First-principles data

1. In8N3As5 (Pmm2), substitutional Si on the As site (site 1 of 3), 1 in 10: PET-MAD-S 1.6 (machine-learned potential) substitution energy 1.65 eV
2. Sr2Au5Sb3 (Ibam): r2SCAN+rVV10 volume 24.3 Å³/atom
3. telluronevskite (Bi3TeSe2) (P-3m1): r2SCAN+rVV10 vibrational free energy (50 K) 15 meV/atom, vibrational free energy (100 K) 6 meV/atom, vibrational free energy (200 K) -28 meV/atom, vibrational free energy (298 K) -73 meV/atom, vibrational free energy (600 K) -256 meV/atom, vibrational free energy (1000 K) -560 meV/atom
4. BaMg3TiN4 (Cm), antisite Ti on the Mg sublattice, site 2a at 0.65 0 0.83, in the growth that favours it most: r2SCAN with HSE06 band edges formation energy with Fermi level in mid gap -0.31 eV
5. Ra3HgNb2O9 (P-3m1): HSE06 calculated least direct gap 4.38 eV, calculated band gap with spin-orbit coupling 4.22 eV, calculated least direct gap with spin-orbit coupling 4.29 eV
6. Cu2CdSiSe4 (I-42m): LDA (remark: without LO-TO splitting) highest zone-center phonon 409 cm-1
7. F-43m GaP(110) on F-43m LiZnP(110): r2SCAN+rVV10 with HSE06 band edges valence offset (film less substrate) -0.44 eV, conduction offset (film less substrate) -0.08 eV
8. Cu5Au2Si (I4/mmm): r2SCAN field gradient Vzz (Si) 0.98 ×10²¹ V/m², field gradient's asymmetry (Si) 0.00
9. MnGa4 (Im-3m): r2SCAN formation energy -0.14 eV/atom
10. Ca2MgPt4Sn3 (P-4m2): r2SCAN field gradient Vzz (Ca) 0.89 ×10²¹ V/m², field gradient's asymmetry (Ca) 0.02, quadrupole coupling size (Ca) 0.878 MHz, highest NQR line (Ca) 0.188 MHz, field gradient Vzz (Mg) 0.36 ×10²¹ V/m², field gradient's asymmetry (Mg) 0.00
11. Ga4SiO8 (C2/m), H interstitial, in the growth that favours it most: r2SCAN with HSE06 band edges (remark: further charges may be stable) formation energy with Fermi level in mid gap 0.59 eV
12. Sr3Cu2RuO9 (P-3m1): r2SCAN+U quadrupole coupling size (Ru) 9.35 MHz, highest NQR line (Ru) 2.81 MHz
13. Sr3Al3Ge2SbO14 (P321), Ga on Ge's site, in the growth that favours it most: r2SCAN with HSE06 band edges (remark: further charges may be stable) formation energy with Fermi level at valence band top (charge +2) 1.83 eV, formation energy with Fermi level at valence band top (charge +1) 1.39 eV, formation energy with Fermi level at valence band top (charge -1) 3.19 eV
14. Y2Co2NiB6 (Cmmm): r2SCAN field gradient Vzz (Ni) 2.96 ×10²¹ V/m², field gradient's asymmetry (Ni) 0.87, quadrupole coupling size (Ni) 11.6 MHz, highest NQR line (Ni) 6.48 MHz
15. AlCl4 (P-1): r2SCAN+rVV10 electron effective mass 30.00 m_e
16. NaCrP2Se6 (C2): r2SCAN+rVV10 other spins edge below the valence band top 0.41 eV, other spins edge above the conduction band bottom 0.80 eV
17. α-bismuth tetratitanate: r2SCANh calculated least direct gap 3.73 eV, calculated band gap with spin-orbit coupling 3.39 eV, density 6.29 g/cm³, energy above competing phases -6 meV/atom [measured: optical gap 3.24 eV (monoclinic, powder, UV-Vis diffuse reflectance), density 6.1 g/cm³ (single crystal, pycnometric)]
18. RuRhPt2 (P4mm): r2SCAN states at the Fermi level 0.85 per eV per atom
19. KTi8Nb4TlPb2Sn3 (C2/m): r2SCAN+rVV10 density 7.46 g/cm³, energy above competing phases 52 meV/atom, cohesive energy 4.81 eV/atom, states at Fermi level 0.79 per eV per atom
20. CaLaZnCu (P3m1): r2SCAN formation energy -0.13 eV/atom
21. fcc Cu(100)/tetragonal CaMoO4(001): r2SCAN+rVV10 (remark: this method failed a lab check: work of separation) work of separation 0.792 J/m²
22. Na4BeF6 (Cc): r2SCAN energy above hull 68 meV/atom, cohesive energy 4.29 eV/atom, density 2.37 g/cm³
23. TlBaClF4 (C2/m): r2SCAN hole mass (along a) 14 m_e
24. Pd6Sn2S (P-62m): r2SCAN states at Fermi level with spin-orbit coupling 0.30 per eV per atom
25. hexagonal C(0001)/tetragonal AlInAs2(100) [zincblende (110)]: r2SCAN+rVV10 (remark: this method failed a lab check: work of separation) work of separation 0.249 J/m²
26. ScHfN (P3m1): r2SCAN states at the Fermi level 0.46 per eV per atom
27. CaYPt (P-62m): r2SCAN states at Fermi level with spin-orbit coupling 1.03 per eV per atom, cohesive energy with spin-orbit coupling 4.61 eV/atom
28. Cs2SrMnBr6 (P-3m1): r2SCAN+U+rVV10 magnetic moment 0.00 μB/atom
29. Sr4ScV3O12 (I4/mmm): r2SCAN+U magnetisation 0.098 T
30. clinopyroxene NaFeGe2O6: r2SCAN+U rms displacement along one axis at 298 K (Na) 0.120 Å, rms displacement along one axis at 298 K (Fe) 0.071 Å, rms displacement along one axis at 298 K (Ge) 0.069 Å, rms displacement along one axis at 298 K (O) 0.094 Å
31. layered perovskite Ca3Ti2O7(100)/orthorhombic Bi2GeO5(100): r2SCAN+rVV10 work of separation 1.63 J/m², shortest distance across 2.20 Å, interface dipole -2.68 eV
32. TbPdC2 (Amm2), on the lattice of TbNiC2: r2SCAN magnetic moment 1.49 μB/atom